{"formula": "lithium tantalate (LiTaO3)", "sg": "Pnma, no. 62", "xc": "r2SCAN meta-GGA", "unit-cell volume (20 atoms) [Å³]": 202.8, "volume per atom [Å³]": 10.14}
{"formula": "Ca3La2Bi4", "sg": "P-3m1, no. 164", "xc": "r2SCAN meta-GGA", "unit-cell volume [Å³]": 703.3, "number of atoms in the cell": 18, "volume per atom [Å³]": 39.07}
{"formula": "NaSbBr3F", "sg": "P-1, no. 2", "xc": "r2SCAN meta-GGA", "unit-cell volume [Å³]": 336.7, "number of atoms in the cell": 12}
{"formula": "LaAsS", "sg": "Pnma", "xc": "r2SCAN meta-GGA", "unit-cell volume (24 atoms) [Å³]": 583.0}
{"formula": "AuScGeO5", "sg": "P2_12_12_1, no. 19", "xc": "r2SCAN+rVV10", "unit-cell volume (32 atoms) [Å³]": 360.3}
{"formula": "MgCd4HgSe4S2", "sg": "Cm, no. 8", "xc": "DFT (PBEsol)", "unit-cell volume (24 atoms) [Å³]": 644.1}
{"formula": "BiTiNbO6", "sg": "P1", "xc": "HSE06 hybrid DFT", "unit-cell volume [Å³]": 241.2, "number of atoms in the cell": 18}
{"formula": "GaY5N6", "sg": "Cm", "xc": "DFT (PBE)", "unit-cell volume (24 atoms) [Å³]": 396.2}
{"formula": "Pd5Te", "sg": "P6322", "xc": "DFT (PBEsol)", "unit-cell volume [Å³]": 186.5, "number of atoms in the cell": 12}
{"formula": "Co2Cu2Ag3Al", "sg": "P4mm", "xc": "DFT (PBEsol)", "unit-cell volume (Z = 1) [Å³]": 107.7}
{"formula": "PrAgAl3", "sg": "I4mm, no. 107", "xc": "r2SCAN meta-GGA", "unit-cell volume (Z = 2) [Å³]": 206.7}
{"formula": "MgHg2Te3", "sg": "Imm2, no. 44", "xc": "r2SCAN meta-GGA", "unit-cell volume (12 atoms) [Å³]": 417.6}
{"formula": "Mg2Fe2SnRu2O12", "sg": "C2/m, no. 12", "xc": "r2SCAN meta-GGA", "unit-cell volume [Å³]": 410.0, "number of atoms in the cell": 38}
{"formula": "V4Cr3Ru", "sg": "Pmmm, no. 47", "xc": "HSE06 hybrid DFT", "unit-cell volume [Å³]": 97.82, "number of atoms in the cell": 8, "volume per atom [Å³]": 12.23}
{"formula": "BaCa3", "sg": "Pmmm", "xc": "r2SCAN meta-GGA", "unit-cell volume [Å³]": 193.1, "number of formula units Z": 1}
{"formula": "MgZn3SeSTe2", "sg": "C2", "xc": "HSE06 hybrid DFT", "unit-cell volume (32 atoms) [Å³]": 829.1}